Calculated properties

formula & space group & method & result \\
\hline
LaRhSi$_{3}$ (lanthanum rhodium silicide) & I4mm, #107 & DFT-LDA & volume of the conventional unit cell (Z = 2) 173.7 Å³ \\
LuCuMgAs$_{2}$ (lutetium copper magnesium arsenide) & P3m1, #156 & DFT (PBEsol) & volume of the conventional unit cell 97.56 Å³; number of atoms in the cell 5; volume per atom 19.51 Å³ \\